Computed values

DFT (PBE) gives potassium hexachloromanganate(IV) in Fm-3m a total moment μ_tot of 0.00 μB per formula unit.
r2SCAN meta-GGA gives B2 HfCo in Pm-3m a total moment μ_tot of 0.98 μB per formula unit.
HSE06+D3 predicts that Nd4O4Se3 in Amm2 (remark: 4f moments left out) has a total moment μ_tot of 0.00 μB per formula unit.
DFT (PBEsol) gives CoNb in P-6m2 (remark: another spin order may be lower) a total moment μ_tot of 0.64 μB per formula unit.
r2SCAN meta-GGA predicts that Ir2O8TaV in Immm (remark: another spin order may be lower) has a total moment μ_tot of 0.55 μB per formula unit.
r2SCAN meta-GGA gives Mg2Nb2NiO8 in C2/c (remark: the magnetic order is undecided) a total moment μ_tot of 2.00 μB per formula unit.
r2SCAN meta-GGA gives Hf4Fe4Ge7 in I4/mmm a total moment μ_tot of 0.00 μB per formula unit.
r2SCAN meta-GGA predicts that AuN2Zr3 in P4/nmm has a total moment μ_tot of 0.00 μB per formula unit.